r2SCAN run on Mn3Ni4Al [I4/mmm] finished: resistivity times mean free path along worst axis = 13.1 ×10⁻¹⁶ Ω m², spin polarisation of current = 68 %
r2SCAN run on orthorhombic Eu3GdV4O16 [C222, no. 21] finished: site moments (Gd) = -6.88 μB